[r²SCAN+U] GaCoSr2O5 (Cmc21, #36): EFG Vzz (Co) = 15.2 ×10²¹ V/m², electric field gradient asymmetry η at the cobalt nucleus = 0.17, magnitude of e²qQ/h at the Co site = 154 MHz, highest pure quadrupole resonance frequency of cobalt = 32.9 MHz, EFG Vzz (Ga) = 5.62 ×10²¹ V/m², electric field gradient asymmetry η at the gallium nucleus = 0.25
[r2SCAN meta-GGA] Mn6V5Ge (Cmmm, #65): Ge 4p orbital occupancy per atom = 3.5, barycentre of the filled part of the Ge 4p band referenced to the Fermi energy = -4.03 eV
[rev-vdW-DF2] Sn2ZrSe6 (P-3m1, #164) (remark: without LO-TO splitting): top zone-centre optical mode = 244 cm-1
[SOGGA] Cd4MgAgLa (P4/mmm, #123): frequency of the lowest Γ-point optical mode (negative values denote imaginary frequencies) = 26.36 cm-1
[HSE06 hybrid DFT] NiCaO3 (R-3c, #167), (11-20) surface, 8.0 Å thick film (remark: doubtful): surface electron affinity = 6.5 eV
[r²SCAN with HSE06 band edges] PrBO3 (Pnma), F on O's site, site 4c at 0.1 0.25 0.57 (remark: 4f levels left out): (-/+) charge transition level above the VBM = 4.57 eV, (-/+) charge transition level below the CBM = 1.77 eV
[r²SCAN+rVV10] CeK2S3 (C2/m, #12): E_above_hull = 0.0 meV per atom, cohesive energy per atom = 4.42 eV/atom, volumetric mass density = 3.15 g cm⁻³
[r²SCAN+rVV10 with HSE06 band edges] leiteite (ZnAs2O4), N at the O position (NO), Wyck. 4e, frac. coords 0.39 0.63 0.08, defect's lowest-energy growth limit: defect formation energy at mid-gap = 2.42 eV
[HSE06+D3(BJ)] Sn5SSe5Te4 (P3m1, #156), (0001) biaxial strain, ε = +1%: electronic DOS in a window of about ±0.4 eV centered on the Fermi energy = 0.132 states/eV per atom
[r²SCAN+U] farringtonite-type MgCo2P2O8, (010) surface, CoO (out of CoO2) termination above PO, O (out of CoO2) and O: γ_surf = 1.2 J/m²
[r2SCAN meta-GGA] La11Co4Ga9 (Cmmm): mean Bader charge on lanthanum atoms = 1.16 e, mean Bader charge on cobalt atoms = -0.97 e, mean Bader charge on gallium atoms = -0.98 e
[r²SCAN shifted to the HSE06 gap] Cu2SrS2 (Pnma, #62): static index of refraction (electronic only) = 2.65, high-frequency dielectric constant ε∞ = 7.04, refractive index at 589 nm = 2.95, optical birefringence (λ → ∞) = 0.132, refractive-index anisotropy at 589 nm = 0.167, absorption threshold for vertical transitions at α = 1 μm⁻¹ = 2.08 eV
[r²SCAN+rVV10] CuP4S3I (Cmce, #64): mean Bader charge on copper atoms = 0.38 e, mean Bader charge on phosphorus atoms = 0.47 e, mean Bader charge on sulfur atoms = -0.62 e, mean Bader charge on iodine atoms = -0.41 e
[r²SCAN+D3(BJ)-ATM] Ag2ZrTeO6 (R3) (remark: doubtful): directionally averaged hole effective mass (harmonic mean) = 2.587 m_0
[r²SCAN+rVV10] BaSrPb2Br8 (Pmmm): E_above_hull = 41 meV per atom, cohesive energy per atom = 3.59 eV/atom, volumetric mass density = 5.22 g cm⁻³, formation energy with SOC = -1.680 eV/atom
[r2SCAN meta-GGA] delta-WN (P-6m2, #187), dilute Y at the W position (YW): solution energy referenced to the solute chemical potential at saturation = 0.19 eV, solute-induced volume change = 6.7 Å³ per solute atom
[PET-MAD-S 1.6 (machine-learned potential)] CuAuF6 (P21/c, #14): formation energy from the elements = -1.3 eV/atom
[r²SCAN+rVV10] non-crystalline Si0.64Mg0.36O0.461N0.786 (remark: a learned potential made the glass): gravimetric density = 2.901 g cm⁻³, Young modulus = 167.890 GPa, average cation coordination = 4.247, mean bond length = 1.868 Å, energy of formation ΔEf = -1.769 eV/atom
[r2SCAN meta-GGA] CuZrF6 (I4/mmm): E_above_hull = 51 meV per atom, cohesive energy per atom = 5.02 eV/atom, volumetric mass density = 3.42 g cm⁻³
[r²SCAN+rVV10] SiO2(101) (P41212)/single-layer SnS2 interface, which rearranged (remark: this method missed its lab check): normal component of the film's electronic dielectric tensor = 2.25
[r²SCAN+U] AgCoS2O8 (P-1, #2): electron DOS mass mde = 19 m_0, effective density of states in the conduction band at 300 K = 2.1e+21 cm^-3, energy separation to the next conduction band of the same spin = 0.19 eV, mh = 7.4 m_0, effective hole mass for density of states calculations = 14 m_0, hole effective density of states (Nv) at 300 K = 1.3e+21 cm^-3
[r2SCAN meta-GGA] HfxCr1−xO2 (x = 0.75) (P21/c, #14), random alloy: ΔH_mix = 50.8 meV per atom, alloy interaction parameter = 0.812 eV per shared site, volumetric mass density = 9.07 g cm⁻³
[r²SCAN+U] CaW2O10P2 (Fddd, #70): average atomic basin volume of calcium from Bader analysis = 12.5 Å³, average atomic basin volume of tungsten from Bader analysis = 11.7 Å³, average atomic basin volume of phosphorus from Bader analysis = 2.8 Å³, average atomic basin volume of oxygen from Bader analysis = 13.8 Å³
[r2SCAN meta-GGA] RhAcTeO6 (P312, #149): pressure coefficient of the band gap dE_g/dP = 25.3 meV/GPa, theoretical hydrostatic deformation potential of the gap (dE_g/dlnV) = -3.53 eV, theoretical direct band gap deformation potential ∂Eg,dir/∂ln V = -1.95 eV, bulk modulus under hydrostatic loading = 140 GPa
[r²SCAN+rVV10] CuPd(110) bonded to Zr-terminated aluminium diboride-type ZrB2(0001): reversible work per unit area to separate the interface into two free surfaces = 4.61 J/m², adhesion energy Wad (capped at twice the metal's surface energy) = 3.90 J/m², equilibrium contact angle = 0 degrees, equilibrium interface separation deq = 2.34 Å
[r²SCAN+rVV10] Sn2TiCuS5 (Cmc21, #36) (remark: has imaginary modes): largest imaginary phonon frequency = -41 cm-1, maximum phonon wavenumber = 359 cm-1
[r²SCAN+SOC] Ir5Rh2Cr (I4/mmm, #139): MCA constant = -4.82 MJ/m³, E_MCA = -3.3 meV per magnetic atom, spin magnetization μ₀M = 0.08 T
[r²SCAN+rVV10] C11H13Cl2N3OPt (P-1, #2): splitting of the top two valence bands = 0.02 eV
[r2SCAN meta-GGA] Rh2Ca3P2 (Pbcm, #57): average volume per atom = 20 A^3/atom
[r2SCAN meta-GGA] CdBaP2O7 (P-1, #2): K0 = 73 GPa
[r2SCAN meta-GGA] Ga2Zn10Ca (Fmmm, #69): density of states at the Fermi level = 0.22 per eV per atom
[MACE-MPA-0 (machine-learned potential)] Pb3Mg2S3Se2 (R-3m, #166): average volume per atom = 25 A^3/atom